double perovskite LiLa2ReO6
functional: r2SCAN and HSE06
frequency of the strongest IR mode: 300 cm^-1
integrated intensity of the strongest infrared absorption band: 999 km/mol
total infrared intensity: 9632 km/mol
highest polar LO phonon frequency: 691 cm^-1

Sr3Lu4O9 (space group R32)
functional: r²SCAN
formation energy per atom: -3.48 eV per atom

Rb2NaAl3F12 (space group P21/m), for T = 300 K
functional: r²SCAN
phononic part of the thermal conductivity: 1.5 W/(m K)
isotopically pure κ_ph: 1.5 W/(m K)
lattice thermal conductivity at a crystallite size of 100 nm: 1.5 W/(m K)
thermal diffusivity α (lattice only): 0.62 mm²/s
ρc_v: 2.47 MJ/(m³ K)
anharmonic phonon linewidth as a percentage of phonon frequency (weighted by heat capacity): 4.0

Fr2Cu3SnF12 (space group R-3m)
functional: r2SCAN+U
computed E_gap: 2.93 eV

Ti6CuBi2 (space group P-62m)
functional: r²SCAN
g(E_F): 0.69 per eV per atom

UTi (space group Pmma), (106) surface
functional: PBEsol
specific surface energy: 2.28 J m-2

MgFe2Pt9 (space group P4/mmm)
functional: r²SCAN
net magnetization: 0.00 μB per atom

TiSnS3 (space group Pnma), at 300 K
functional: r2SCAN+rVV10
3rd-order/2nd-order force ratio in percent for thermal displacements with classical statistics: 19
100 × τ_4ph⁻¹/τ_total⁻¹ for heat-carrying modes: 16
percentage of κ_lat carried by phonon coherences: 17

C4H9Br2NO2 (space group P212121)
functional: r2SCAN+rVV10
electron effective mass m_e* along the a direction: 3.8 m0
conduction-band effective mass along b: 6.8 m0

Y3RuIn2 (space group Cmmm)
functional: r²SCAN
free-carrier plasma frequency: 2.88 eV
rms Fermi velocity ⟨v_F²⟩^(1/2): 4.24 ×10⁵ m/s
resistivity–mean free path product (ρλ): 26.7 ×10⁻¹⁶ Ω m²
minimum unscreened plasma frequency: 2.68 eV
maximum plasma frequency: 3.20 eV
resistivity × MFP along the best axis: 21.3 ×10⁻¹⁶ Ω m²

Ag7AuF12 (space group Immm)
functional: r²SCAN
net magnetization: 0.002 T
spin polarization at the Fermi level: 56 %

CsCuO (space group Cmcm)
functional: r2SCAN+SOC
remark: The undoped crystal's own electrons and holes change the coefficient by 10 μV/K or more up to 10¹⁸ per cm³ at 900 K, and the second set's often at heavier doping and lower temperature too. Those values hang on the gap, and on giving electrons and holes the same relaxation time. r2SCAN usually makes a gap too narrow. HSE06 gives these bands a gap of 2.20 eV
intrinsic charge-carrier density (n_i, 600 K): 1.1e+15 cm^-3
intrinsic charge-carrier density (n_i, 900 K): 1.2e+17 cm^-3